r²SCAN+rVV10 run on NaW3O9 (Pmmm) finished: total spin moment per formula unit = 0.00 μB
r2SCAN run on Pr2Cu2Sn3 (Cmcm, #63) (remark: 4f moments left out) finished: total magnetic moment per formula unit = 0.00 μB
r2SCAN run on UCo2 (Fd-3m, #227) finished: net magnetic moment = 0.8 μB per formula unit
r2SCAN run on BaPd3Si5 (C2/m, #12) finished: total spin moment = 0.00 μB/formula unit
r²SCAN+rVV10 run on LuSeF (Pnma, #62) finished: total spin moment = 0.00 μB per formula unit
r²SCAN+SOC run on EuMn2As2 (P-3m1) (remark: not the ground state) finished: net magnetisation per formula unit = 12.83 μB
r²SCAN+U run on YVF7 (P2_1/c, #14) finished: total magnetic moment = 1.00 μB/formula unit
r2SCAN run on Sc2HfMn (P4/mmm) (remark: doubtful: it relaxed to a cell whose proportions differ from the given one's by over 8%; another spin order may be lower) finished: net moment per formula unit = 3.67 μB
r2SCAN run on Sc5As4Te (Immm, #71) finished: magnetic moment = 0.00 μB/formula unit
PBEsol run on La4FeNiO8 (C2/m, #12) (remark: another spin order may be lower) finished: magnetic moment = 3.91 μB/formula unit
r²SCAN+U run on Sr2V3O9 (Cc, #9) finished: net magnetic moment = 0.00 μB per formula unit
r²SCAN+rVV10 run on CsNiTlAs2 (Cmcm, #63) finished: net moment per formula unit = 0.00 μB